We ran r²SCAN+U+rVV10 on tetragonal Br2 Cl1 Mn1 Tl1 in P4/mmm, tetragonal and found that its occupied Br 4p band center relative to the valence band maximum is -1.53 eV, its Cl 3p electron count per atom (filled states) is 5.6 and its occupied Cl 3p band center relative to the valence band maximum is -2.06 eV. We ran r²SCAN+rVV10 on monoclinic ordered TlI₀.₂Cl₀.₈ in C2/m, monoclinic and found that its occupied Cl 3p band center relative to the valence band maximum is -2.30 eV. We ran r²SCAN+rVV10 on tetragonal Br1 Hf1 I5 Rb2 in I4mm, tetragonal and found that its occupied Br 4p band center relative to the valence band maximum is -2.38 eV. We ran r²SCAN+rVV10 on monoclinic Br5 I1 In6 in C2/m, monoclinic and found that its occupied Br 4p band center relative to the valence band maximum is -3.42 eV. When orthorhombic Cd1 Cs1 Pr1 Te3 in Cmcm, orthorhombic is calculated with r²SCAN+rVV10, the occupied Te 5s band center relative to the valence band maximum is -10.29 eV, the Te 5p electron count per atom (filled states) is 4.8 and the occupied Te 5p band center relative to the valence band maximum is -1.62 eV. We ran r²SCAN+rVV10 on BaGeSe2 in C2/c and found that its occupied Se 4p band center relative to the valence band maximum is -1.98 eV. When rhombohedral Ba3 Bi2 S4 Te2 in R3̄m, rhombohedral is calculated with r²SCAN+rVV10, the occupied Te 5s band center relative to the valence band maximum is -10.37 eV, the Te 5p electron count per atom (filled states) is 4.3, the occupied Te 5p band center relative to the valence band maximum is -1.88 eV, the S 3p electron count per atom (filled states) is 5.3 and the occupied S 3p band center relative to the valence band maximum is -2.03 eV. When orthorhombic Au2 Si1 Sr1 Te4 in I222, orthorhombic is calculated with r²SCAN+rVV10, the occupied Te 5p band center relative to the valence band maximum is -3.21 eV. When tetragonal Ga2 Ra1 Te4 in I422, tetragonal is calculated with r²SCAN+rVV10, the occupied Te 5p band center relative to the valence band maximum is -1.66 eV. We ran r²SCAN+rVV10 on defect chalcopyrite cadmium indium selenide and found that its occupied Se 4p band center relative to the valence band maximum is -1.99 eV. When tetragonal Rb1 S2 Tl1 in I4/mcm, tetragonal is calculated with r²SCAN+rVV10, the occupied S 3p band center relative to the valence band maximum is -1.37 eV. When AgBi2SbS6 in R3 is calculated with r²SCAN+rVV10, the occupied Sb 5s band center relative to the valence band maximum is -10.45 eV, the Sb 5p electron count per atom (filled states) is 2.5, the S 3p electron count per atom (filled states) is 4.7 and the occupied S 3p band center relative to the valence band maximum is -2.50 eV. When tetragonal Be1 Ga4 Mn1 Se8 in P4̄, tetragonal is calculated with r2SCAN meta-GGA, the occupied Se 4p band center relative to the valence band maximum is -2.46 eV. When monoclinic At1 Bi1 Cl4 in C2/c, monoclinic is calculated with r²SCAN+rVV10, the occupied Cl 3p band center relative to the valence band maximum is -2.83 eV. We ran r²SCAN+rVV10 on triclinic Cl1 Cu1 Ga1 I3 in P1, triclinic and found that its occupied I 5p band center relative to the valence band maximum is -2.52 eV, its Cl 3p electron count per atom (filled states) is 5.4 and its occupied Cl 3p band center relative to the valence band maximum is -3.81 eV. When rhombohedral Bi1 Cs1 S1 Se1 in R3m, rhombohedral is calculated with r²SCAN+rVV10, the occupied Se 4p band center relative to the valence band maximum is -1.43 eV, the S 3p electron count per atom (filled states) is 4.9 and the occupied S 3p band center relative to the valence band maximum is -1.61 eV. We ran r²SCAN+rVV10 on monoclinic Ca1 Ce2 Rb2 S6 in C2/m, monoclinic and found that its occupied S 3p band center relative to the valence band maximum is -1.02 eV. We ran r²SCAN+rVV10 on Rb2Th2Se5 in Cmce and found that its occupied Se 4p band center relative to the valence band maximum is -1.90 eV. When orthorhombic Cu3 Er2 Rb1 S5 in Cmcm, orthorhombic is calculated with r2SCAN meta-GGA, the occupied S 3p band center relative to the valence band maximum is -3.45 eV. When tetragonal As2 Cd1 Rb2 Yb1 in P4̄m2, tetragonal is calculated with r²SCAN+rVV10, the occupied Cd 4d band center relative to the valence band maximum is -9.49 eV, the As 4s electron count per atom (filled states) is 1.6, the occupied As 4s band center relative to the valence band maximum is -10.80 eV, the As 4p electron count per atom (filled states) is 4.3 and the occupied As 4p band center relative to the valence band maximum is -2.53 eV. We ran r²SCAN+rVV10 on trigonal Br9 Ca2 Pb1 Rb3 in P3̄m1, trigonal and found that its occupied Br 4p band center relative to the valence band maximum is -1.35 eV. When RbTl2ZnBr5 in I4/mcm is calculated with r²SCAN+rVV10, the occupied Zn 3d band center relative to the valence band maximum is -6.08 eV, the Br 4p electron count per atom (filled states) is 5.5 and the occupied Br 4p band center relative to the valence band maximum is -1.71 eV. When Cs5GaBr6 in C2/m is calculated with r²SCAN+rVV10, the occupied Br 4p band center relative to the valence band maximum is -1.16 eV. When monoclinic Cs3 Ge1 Se3 in C2/c, monoclinic is calculated with r²SCAN+rVV10, the occupied Se 4p band center relative to the valence band maximum is -1.24 eV.